## orthorhombic La<sub>3</sub>PdGe<sub>3</sub> [Imm2]
PET-OMat-S (machine-learned potential) results
cell volume (Z = 2): 361.0 Å³

## HgIrLi2 [I4/mmm]
r2SCAN results
cell volume (Z = 2): 116.9 Å³
volume per atom: 14.61 Å³

## tetragonal Mg<sub>2</sub>YGe<sub>2</sub> [I4/mmm]
PBEsol results
cell volume: 205.7 Å³
number of atoms in the cell: 10
volume per atom: 20.57 Å³

## YGaS2H2 [Pmm2]
PBEsol results
cell volume (6 atoms): 82.02 Å³

## rhombohedral Na<sub>3</sub>Nb<sub>2</sub>O<sub>4</sub> [R-3m]
r2SCAN results
cell volume (hexagonal axes, 27 atoms): 338.3 Å³

## tetragonal ZnSb<sub>2</sub> [I4<sub>1</sub>22]
PET-OMat-S (machine-learned potential) results
cell volume (12 atoms): 340.6 Å³
volume per atom: 28.38 Å³

## rhombohedral Bi<sub>2</sub>RuFeO<sub>6</sub> [R3]
PBE results
remark: doubtful
cell volume (hexagonal axes, Z = 3): 387.4 Å³

## hexagonal MoRu [P-6m2]
SevenNet-l3i5 (machine-learned potential) results
cell volume: 29.86 Å³
number of formula units Z: 1

## rhombohedral NaDySe<sub>2</sub> [R-3m]
r2SCAN+rVV10 results
cell volume (hexagonal axes, Z = 3): 300.1 Å³

## zincblende SrO [F-43m]
PBEsol results
cell volume (8 atoms): 170.0 Å³

## Y2AlSi2 [Immm]
r2SCAN results
cell volume: 203.6 Å³
number of formula units Z: 2

## cubic NaLi<sub>7</sub>O<sub>4</sub> [P-43m]
PBE+D3(BJ) results
cell volume: 104.9 Å³
number of formula units Z: 1

## body-centered cubic Ba
PBE results
cell volume: 127.0 Å³
number of atoms in the cell: 2

## W2N3I3 [Pm]
rev-vdW-DF2 results
cell volume: 194.1 Å³
number of formula units Z: 1
volume per atom: 24.26 Å³

## tetragonal SiTe<sub>2</sub> [I-42d]
r2SCAN results
cell volume (12 atoms): 415.0 Å³
volume per atom: 34.59 Å³

## wurtzite BP
PET-MAD-S 1.6 (machine-learned potential) results
cell volume: 46.87 Å³
number of formula units Z: 2

## monoclinic CaLaAlO<sub>4</sub> [C2/m]
HSE06 results
cell volume: 337.7 Å³
number of formula units Z: 4

## tetragonal Cs<sub>4</sub>OI<sub>2</sub> [I4/mmm]
r2SCAN results
cell volume (Z = 2): 663.9 Å³
volume per atom: 47.42 Å³

## MoInF6 [Fm-3m]
r2SCAN results
cell volume: 560.7 Å³
number of formula units Z: 4
volume per atom: 17.52 Å³

## hexagonal CaRh<sub>2</sub>Al<sub>9</sub> [P6/mmm]
r2SCAN results
cell volume (12 atoms): 220.7 Å³
volume per atom: 18.39 Å³

## monoclinic PtCu<sub>2</sub>Al [C2/m]
r2SCAN+D3(BJ)-ATM results
cell volume: 103.8 Å³
number of formula units Z: 2

## tetragonal LiYZn<sub>6</sub>P<sub>5</sub> [I4mm]
LDA results
cell volume: 435.5 Å³
number of atoms in the cell: 26

## rhombohedral In<sub>2</sub>(BH<sub>4</sub>)Br [R3m]
r2SCAN results
cell volume (hexagonal axes, 24 atoms): 448.1 Å³

## triclinic Be<sub>8</sub>MnAl<sub>7</sub>Si<sub>8</sub>N<sub>24</sub> [P1]
r2SCAN results
cell volume: 436.3 Å³
number of formula units Z: 1
volume per atom: 9.090 Å³